Computed values

According to DFT-r2SCAN, C36 Cr2Ti (space group #194) has a volume of the conventional unit cell (Z = 8) of 317.8 Å³.